At the r²SCAN level, the (1 0 0) surface of sinoite (Si2ON2) shows a γ_surf of 2.7 J/m².